Computed values

| formula | space group | functional | result |
|---|---|---|---|
| MnVO4 | C2/m | r²SCAN+U+rVV10 | cell volume (Z = 4) 285.1 Å³ |
| PbSrHf2O6 | P4/mmm | r2SCAN meta-GGA | volume of the conventional unit cell 139.1 Å³; number of formula units Z 1; volume per atom 13.91 Å³ |
| WSSe | P-3m1 | GFN1-xTB (tight binding) | volume of the conventional unit cell (6 atoms) 107.7 Å³; volume per atom 17.94 Å³ |
| karrooite (MgTi<sub>2</sub>O<sub>5</sub>) | - | r²SCAN+D3(BJ)-ATM | volume of the unit cell 360.7 Å³; number of atoms in the cell 32 |
| Mg<sub>2</sub>ZrIn | P4/mmm | r²SCAN+SOC | unit-cell volume 85.63 Å³; number of atoms in the cell 4 |
| KAgAlF<sub>5</sub> | Pmmm | DFT (PBEsol) | unit-cell volume 120.2 Å³; number of atoms in the cell 8 |
| CdInGaGeN<sub>4</sub> | Pc | r2SCAN meta-GGA | unit cell volume 211.4 Å³; number of formula units Z 2 |
| rhombohedral AuBa<sub>2</sub>N | R-3m | DFT (PBEsol) | volume of the unit cell (hexagonal axes) 322.2 Å³; number of formula units Z 3 |
| ZnSnPAs | I2<sub>1</sub>2<sub>1</sub>2<sub>1</sub> | PET-OMAD-S (machine-learned potential) | volume of the conventional unit cell (16 atoms) 377.7 Å³ |
| WPt<sub>3</sub> | I4/mmm | r2SCAN meta-GGA | volume of the unit cell 121.5 Å³; number of atoms in the cell 8 |
| CuGeO<sub>3</sub> | R3c | DFT (PBEsol) | volume of the unit cell (hexagonal axes) 286.8 Å³; number of atoms in the cell 30; volume per atom 9.560 Å³ |
| ZrSiC<sub>2</sub> | P3m1 | DFT (PBEsol) | unit cell volume 210.2 Å³; number of atoms in the cell 16 |
| PbTi2SnSe6 | P4/mmm | DFT (PBE) | cell volume 250.1 Å³; number of formula units Z 1 |
| TaVF<sub>7</sub> | R3 | r²SCAN+U | volume of the unit cell (hexagonal axes, 27 atoms) 362.3 Å³ |
| monoclinic Cu2HgSnSeS3 | Cm | HSE06+D3 | cell volume V (Z = 2) 342.2 Å³ |
| Sr2NbZrS2O4 | I4/m | AM05 | volume of the unit cell (20 atoms) 330.3 Å³; volume per atom 16.51 Å³ |
| BaGeCl<sub>4</sub> | P2<sub>1</sub> | vdW-DF-cx | volume of the unit cell (Z = 2) 324.8 Å³; volume per atom 27.07 Å³ |
| AgSr<sub>2</sub>CBr | P4/mmm | DFT (PBE) | volume of the unit cell 128.8 Å³; number of atoms in the cell 5 |
| RbHS | Cmcm | r²SCAN+D3(BJ)-ATM | cell volume (Z = 4) 303.0 Å³; volume per atom 25.25 Å³ |
| VB | Fm-3m | SevenNet-0 (machine-learned potential) | unit cell volume (Z = 4) 73.93 Å³ |
| Li<sub>4</sub>AuCuSb<sub>2</sub> | R3m | DFT (PBEsol) | unit cell volume (hexagonal axes, Z = 3) 389.5 Å³ |
| HfTi<sub>2</sub>V<sub>2</sub>N<sub>5</sub> | Immm | DFT (PBEsol) | unit-cell volume (20 atoms) 189.1 Å³ |
| Mg<sub>6</sub>MnSe<sub>8</sub> | Fm-3m | r2SCAN meta-GGA | unit cell volume 1280 Å³; number of atoms in the cell 60; volume per atom 21.34 Å³ |
| Rb<sub>3</sub>NaI<sub>8</sub> | Cm | vdW-DF3-opt2 | cell volume V 1122 Å³; number of formula units Z 2 |
| wurtzite AlSb | - | SevenNet-0 (machine-learned potential) | conventional cell volume (4 atoms) 121.0 Å³ |
| Zn<sub>3</sub>S<sub>2</sub>Se | I-4m2 | PET-OMat-S (machine-learned potential) | volume of the conventional unit cell (12 atoms) 255.5 Å³ |
| CaPt<sub>4</sub>In<sub>2</sub>Sn | R-3m | DFT (PBEsol) | unit cell volume (hexagonal axes) 438.5 Å³; number of atoms in the cell 24 |
| AgVTeO<sub>6</sub> | P-31c | r2SCAN meta-GGA | unit-cell volume (18 atoms) 226.4 Å³; volume per atom 12.58 Å³ |
| HfOS | P4/nmm | r2SCAN meta-GGA | volume of the unit cell (6 atoms) 80.94 Å³ |
| KAgF<sub>3</sub> | Pnma | r2SCAN meta-GGA | conventional cell volume (20 atoms) 321.6 Å³ |
| Mg<sub>2</sub>CdS<sub>3</sub> | Cmc2<sub>1</sub> | r2SCAN meta-GGA | volume of the unit cell 564.7 Å³; number of atoms in the cell 24; volume per atom 23.53 Å³ |
| HfZrCSe | P-6m2 | N12 | unit cell volume 123.2 Å³; number of formula units Z 2 |